First-principles data

Q: What does DFT-LDA give for Pb₂SeTe [Pmmn, no. 59]?
A: The unit cell volume (8 atoms) is 244.8 Å³.

Q: What does DFT (PBE) give for CeMg₈Al [C2/m, no. 12]?
A: The unit cell volume (40 atoms) is 928.8 Å³.

Task: estimate the HISS result for Ti₂V₂N [P4/mmm, no. 123].
Answer: unit cell volume 64.18 Å³ and number of formula units Z 1

Q: What does DFT (PBEsol) give for BaV₄O₆ [P4/mmm, no. 123]?
A: The volume of the conventional unit cell (11 atoms) is 118.0 Å³.

Task: estimate the DFT (r2SCAN) result for Lu₂ZrO₅ [C2/m, no. 12].
Answer: cell volume V 415.7 Å³ and number of formula units Z 4

Task: estimate the DFT (r2SCAN) result for YV₂Fe₁₀ [Immm, no. 71].
Answer: unit cell volume (26 atoms) 349.4 Å³ and volume per atom 13.44 Å³

Q: What does DFT (PBEsol) give for zinc indium selenide (ZnIn₂Se₄) [Fmm2, no. 42]?
A: The unit cell volume (Z = 4) is 746.0 Å³.

Q: What does r2SCAN+U give for Be₄NiO₅ [Pmn2₁, no. 31]?
A: The volume of the conventional unit cell (40 atoms) is 295.6 Å³.

Q: What does r2SCAN+rVV10 give for 1T-tantalum(IV) selenide?
A: The unit cell volume is 66.33 Å³, the number of formula units Z is 1 and the volume per atom is 22.11 Å³.

Q: What does DFT (PBE) give for Ho6Co2In [Immm]?
A: The unit cell volume (36 atoms) is 891.0 Å³.

Task: estimate the DFT (PBE) result for Ho₃Tb₅Ni₂Tl₂ [F4̄3m, no. 216].
Answer: volume of the unit cell (96 atoms) 2511 Å³

Task: estimate the DFT (r2SCAN) result for Al₃Si [P2/c, no. 13].
Answer: cell volume 555.5 Å³ and number of atoms in the cell 32

Task: estimate the DFT (r2SCAN) result for LiNbIrTl [F4̄3m, no. 216].
Answer: unit cell volume (16 atoms) 259.8 Å³ and volume per atom 16.24 Å³

Task: estimate the hybrid DFT (HSE06) result for ScPS₂ [Cm, no. 8].
Answer: conventional cell volume 386.3 Å³ and number of atoms in the cell 16

Q: What does DFT-LDA give for NiAs-type titanium(II) selenide?
A: The cell volume (4 atoms) is 64.63 Å³.

Q: What does DFT (r2SCAN) give for LiHgN [R3m, no. 160]?
A: The unit cell volume (hexagonal axes) is 277.6 Å³ and the number of atoms in the cell is 18.

Q: What does DFT-LDA give for B2 ScRu?
A: The cell volume V (Z = 1) is 30.74 Å³.

Q: What does DFT (r2SCAN) give for PmBO₃ [Pnma, no. 62]?
A: The volume of the conventional unit cell is 229.2 Å³ and the number of atoms in the cell is 20.

Task: estimate the DFT (PBE) result for NaNdTe2 [Fd-3m].
Answer: cell volume (Z = 16) 2164 Å³

Task: estimate the r2SCAN+rVV10 result for B2 rhodium aluminide [Pm3̄m, no. 221].
Answer: cell volume 26.32 Å³ and number of formula units Z 1

Q: What does DFT (PBEsol) give for molybdenum tetraboride (MoB₄) [Immm, no. 71]?
A: The cell volume is 83.71 Å³, the number of formula units Z is 2 and the volume per atom is 8.371 Å³.

Task: estimate the DFT (r2SCAN) result for iridium monosilicide (IrSi) [P2₁3, no. 198].
Answer: cell volume V 106.5 Å³ and number of formula units Z 4

Task: estimate the DFT (PBEsol) result for HfTaNb [Imma].
Answer: cell volume (12 atoms) 231.8 Å³

Task: estimate the DFT (PBE) result for PbGe3 [P-6m2].
Answer: unit-cell volume 226.9 Å³ and number of atoms in the cell 8